First-principles data

* Mg$_2$HfO$_4$ (space group No. 74): DFT (LDA) conventional cell volume (Z = 4) 319.9 Å³